Computed values

With r2SCAN meta-GGA, we obtain for tetragonal SnGaCo₆ (No. 123) a formation energy of 0.04 eV atom⁻¹. With r2SCAN+SOC, we obtain for cubic Al₁₆Pt₇Ti₆ (No. 225) a DOS within ~0.4 eV of E_F of 0.287 states/eV per atom. Calculations on trigonal ZrSc₂Ba₃O₉ (No. 164) with r2SCAN meta-GGA yield a net spin moment of 0.13 μ_B/atom. With GW (G₀W₀@r2SCAN), we obtain for Sc₂ZnO₄ spinel a calculated bandgap of 5.58 eV.